When rhodium bismuth telluride (Rh3Bi2Te2) in C2/m is calculated with r2SCAN+rVV10, the mean atomic volume is 23 A^3/atom.